First-principles data

formula; space group; functional; remark; result
AgCu2AuSn2; I4mm; vdW-DF-cx; -; volume of the unit cell (Z = 2) 218.6 Å³
Ca1 Sc1 Zn17; R3m; DFT-r2SCAN; -; "volume of the unit cell (hexagonal axes) 873.2 Å³; number of formula units Z 3"
Pd2 Ti1; I4/mmm; DFT-PBEsol; -; volume of the unit cell (Z = 2) 89.63 Å³
F6 H1 Lu2 Na1; P1; DFT-HSE06; -; volume of the unit cell (60 atoms) 727.2 Å³
As4 Hg1 In4 S1; R3m; r²SCAN+D3(BJ); -; "volume of the unit cell (hexagonal axes) 830.3 Å³; number of formula units Z 3"
Al1 Be3 Li1 S5; C222_1; DFT-r2SCAN; -; "volume of the unit cell 648.4 Å³; number of atoms in the cell 40; volume per atom 16.21 Å³"
Ag1 As4 In1 Si2; I-4; DFT-r2SCAN; -; "volume of the unit cell 376.6 Å³; number of formula units Z 2; volume per atom 23.54 Å³"
Ru1 Sb2 Y6; P-62m; PET-MAD-S 1.6 (machine-learned potential); -; "volume of the unit cell (Z = 1) 245.9 Å³; volume per atom 27.32 Å³"
Cu2 Ni1 Rh1; Pmm2; BLYP; -; volume of the unit cell (Z = 1) 51.99 Å³
Co1 In2; I4/mcm; DFT-r2SCAN; doubtful; volume of the unit cell (Z = 4) 230.3 Å³
Hg4 S4 Te1 Zn1; I-4m2; r²SCAN+rVV10; -; "volume of the unit cell 517.0 Å³; number of atoms in the cell 20"
MgCd2AsClI2; Pm; BEEF-vdW; -; volume of the unit cell (Z = 1) 259.5 Å³